Calculated properties

DFT (r2SCAN) run on C₃NNbTi₃ (space group No. 123) finished: ρ = 5.79 g/cm^3, cohesive energy Ec = 7.17 eV atom⁻¹, D(EF) = 0.278 per eV per atom
DFT-PBEsol run on TaWNbRu (space group F-43m) finished: ρ = 14.64 g/cm^3, mean nearest-neighbor separation = 2.740 angstrom, lattice parameter a = 6.328 angstrom, average nearest-neighbor distance at the 8-coordinate Nb site = 2.740 angstrom